Compound	Symmetry	Method	Remark	Conventional cell volume (8 atoms) [Å³]
Ga2SeS	Pmn21	PBEsol	doubtful	189.1